We ran SCAN on Mg₂Cu intermetallic [Fddd, orthorhombic] and found that its unit cell volume is 839.0 Å³, its number of formula units Z is 16 and its volume per atom is 17.48 Å³.
When ScCrH4 [P4/mmm] is calculated with r2SCAN, the volume of the conventional unit cell (6 atoms) is 46.74 Å³.
When Ga4AlN5 [I-4m2] is calculated with PET-MAD-S 1.6 (machine-learned potential), the cell volume is 223.7 Å³ and the number of atoms in the cell is 20.
When KAgH₂O₂ [Pm, monoclinic] is calculated with PBEsol, the volume of the conventional unit cell is 78.41 Å³ and the number of formula units Z is 1.
We ran PET-OMat-S (machine-learned potential) on AgCuZnSnSe4 [I-4] and found that its volume of the conventional unit cell is 408.0 Å³ and its number of formula units Z is 2.
When SnGeSeTe [R3m, rhombohedral] is calculated with MACE-MPA-0 (machine-learned potential), the unit cell volume (hexagonal axes, 12 atoms) is 343.5 Å³.
When hafnium zirconium titanium nitride (HfZr₂TiN₄) [Pmm2, orthorhombic] is calculated with MACE-MPA-0 (machine-learned potential), the unit cell volume (8 atoms) is 92.05 Å³.
When SrLaCuS3 [Cmcm] is calculated with PET-OMAD-S (machine-learned potential), the cell volume V is 550.4 Å³ and the number of atoms in the cell is 24.
When AgAl₃ intermetallic [I4/mmm, tetragonal] is calculated with PET-MAD-S 1.6 (machine-learned potential), the volume of the conventional unit cell (Z = 2) is 128.9 Å³.
We ran PBE on Be₂SiGeAs₄ [I4̄, tetragonal] and found that its cell volume is 317.3 Å³ and its number of formula units Z is 2.
We ran PBEsol on InGa₂B₂P₅ [R3m, rhombohedral] and found that its unit cell volume (hexagonal axes, 30 atoms) is 523.7 Å³.
We ran optB88-vdW on bismuth tin selenide (Bi₂SnSe₅) [P1, triclinic] and found that its unit cell volume (8 atoms) is 274.6 Å³.
We ran PBEsol on Ce4Te3SeF4 [I4mm] and found that its unit cell volume (24 atoms) is 507.1 Å³ and its volume per atom is 21.13 Å³.
We ran r2SCAN+D4 on Sc₆AsTe₇I₇ [R32, rhombohedral] and found that its unit cell volume (hexagonal axes) is 4452 Å³ and its number of atoms in the cell is 126.
We ran SevenNet-l3i5 (machine-learned potential) on vanadium tantalum oxide (VTaO₄) [I4̄m2, tetragonal] and found that its unit cell volume (Z = 2) is 153.3 Å³.
When Ir4BeB3 [I4/mcm] is calculated with PBEsol, the cell volume V is 334.7 Å³ and the number of formula units Z is 4.
We ran rev-vdW-DF2 on L21 Ni₂ZnGe and found that its unit-cell volume is 194.2 Å³ and its number of formula units Z is 4.
When zirconium oxide (Zr₂O) [Pnnm, orthorhombic] is calculated with PBEsol, the conventional cell volume (Z = 2) is 92.62 Å³.
We ran PBEsol on gold aluminum sulfide (AuAlS₂) [I4̄2d, tetragonal] and found that its unit cell volume is 326.4 Å³ and its number of atoms in the cell is 16.
We ran mBEEF on lanthanum gallium silicide (La₂GaSi₃) [Pmm2, orthorhombic] and found that its cell volume (Z = 1) is 130.2 Å³ and its volume per atom is 21.71 Å³.
We ran r2SCAN+rVV10 on titanium tungsten oxide (TiWO₄) [Cmmm, orthorhombic] and found that its unit cell volume (Z = 4) is 257.5 Å³.
When Ca₄H₅(NH)(NH₂) [Pmc2₁, orthorhombic] is calculated with r2SCAN, the volume of the unit cell is 345.0 Å³, the number of formula units Z is 2 and the volume per atom is 12.32 Å³.
When cubic tantalum nitride is calculated with SCAN, the cell volume (8 atoms) is 84.17 Å³.
We ran PBEsol on indium gallium aluminum phosphide (InGa₂AlP₄) [P3m1, trigonal] and found that its unit-cell volume is 171.6 Å³, its number of formula units Z is 1 and its volume per atom is 21.45 Å³.